Computed values

## cubic MoW (space group Fd-3m, no. 227)
DFT-r2SCAN results
total magnetic moment: 0.00 μB per formula unit

## monoclinic NbTiLa2O3N3 (space group Pm, no. 6)
DFT-HSE06 results
total magnetic moment: 0.00 μB per formula unit

## Au3Fe (space group C2/m)
WC results
remark: another spin order may be lower
total spin moment: 3.05 μB per formula unit

## tetragonal NiPtFe2N (space group P4/mmm, no. 123)
v2-sregTM results
net magnetic moment per f.u.: 6.28 Bohr magnetons

## CuF3 (space group C2/m)
PBEsol+SOC results
remark: other calculations of this phase find no net moment
total magnetic moment per formula unit: 2.00 μB

## triclinic Mn6Li5O12 (space group P1, no. 1)
DFT-r2SCAN results
net magnetic moment: 0.00 μB per formula unit

## rhombohedral perovskite lanthanum chromium oxide
DFT-PBEsol results
remark: not the ground state
total spin moment: 3.0 μB per formula unit

## hexagonal Ni3Sc2Si (space group P6_3/mmc, no. 194)
DFT-r2SCAN results
net moment: 0.00 μB/formula unit

## cubic EuSr3O4 (space group Pm-3m, no. 221)
DFT-r2SCAN results
net moment per formula unit: 7.00 μB

## rhombohedral IrAgS2 (space group R-3m, no. 166)
DFT-HSE06 results
magnetic moment: 0.00 μB per formula unit

## cubic La4GeTe3 (space group Pm-3m, no. 221)
r2SCAN+rVV10 results
magnetic moment: 0.00 μB per formula unit

## Cs2TiOF4 (space group P4/nmm)
r2SCAN+rVV10 results
total magnetic moment: 0.00 μB/formula unit